[DFT (r2SCAN)] Ti3Pd4Al [Pmma]: density of states N(E) averaged over approximately E_F ± 0.4 eV = 0.784 states/eV per atom, spin polarization near the Fermi level = 23.09 %, maximum site-projected spin moment = 0.889 μ_B
[r2SCAN+rVV10 and HSE06] C16H20CuN4O6 [P-1] (remark: has imaginary modes): ε_inf = 2.77, index of refraction = 1.66, birefringence Δn = 0.314, reflectivity below the band gap = 0.062, electronic polarizability = 37.0 Å³ per formula unit, frequency of the highest polar LO mode = 3770 cm^-1
[hybrid DFT (HSE06)] Sr2SnTe3 [Immm]: calculated minimum direct band gap = 1.67 eV, calculated electronic band gap E_g with SOC included = 1.55 eV, calculated spin-orbit-corrected direct band-gap energy = 1.62 eV
[DFT (r2SCAN)] Nb on a CdS(10-10) substrate: interfacial energy = -0.45 J/m^2
[r2SCAN+U] double perovskite Mn2FeSbO6: single-axis rms displacement u_rms (Mn, 0 K) = 0.045 Å, single-axis rms displacement u_rms (Fe, 0 K) = 0.039 Å, single-axis rms displacement u_rms (Sb, 0 K) = 0.028 Å, single-axis rms displacement u_rms (O, 0 K) = 0.057 Å
[DFT (r2SCAN)] perovskite SrHfS3 [Pnma], at 300 K: frequency at 50% cumulative lattice thermal conductivity = 45 cm^-1, frequency at 90% cumulative lattice thermal conductivity = 119 cm^-1
[r2SCAN+U] CdFeNpO6 [No. 102]: energy above hull (E_hull) = 121 meV per atom, density ρ = 7.26 g/cm3
[DFT (r2SCAN)] Y2Ni3PdGe4 [No. 115]: λ_e-ph = 0.44, relative contribution of the three lowest phonon branches to λ = 24 %, superconducting transition temperature = 0.48 K, superconducting Tc from anisotropic theory = 0.61 K, Tc (McMillan) = 0.56 K, Allen–Dynes T_c = 0.57 K
[hybrid DFT (HSE06)] non-crystalline O60La20Al20, tin-for-aluminum substitution (Sn(Al)) (remark: this method failed its lab check; a learned potential made the glass): σ[ε(+1/0)] over sites, level referenced to the VBM = 0.36 eV, σ[ε(0/-1)] over sites, level referenced to the VBM = 0.38 eV, σ[ε(+1/-1)] over sites, level referenced to the VBM = 0.29 eV
[DFT (r2SCAN)] HT-clinoenstatite MgSiO3: avg. Bader charge (Mg) = 1.77 e, avg. Bader charge (Si) = 3.33 e, avg. Bader charge (O) = -1.70 e
[DFT (r2SCAN)] Sr7CaPd2O12 [No. 155]: largest squared electromechanical coupling factor for thickness-shear vibration = 0.0 %, largest thin-film piezoelectric coefficient e_31,f = 0.03 C/m², maximum energy harvesting figure of merit = 0.01 GPa
[DFT (r2SCAN)] YIrGe [No. 62]: ΔH_f = -1.02 eV/atom